compound	space group	functional	result
δ-tripotassium hexafluoroaluminate	-	r²SCAN	volumetric mass density 2.75 g/cm³; E_hull (compound itself excluded from the hull) 18 meV per atom; atomization energy per atom 4.56 eV atom⁻¹
BaAl2	Fd-3m	BEEF-vdW	volumetric mass density 4.13 g/cm³; DOS at the Fermi level 0.59 per eV per atom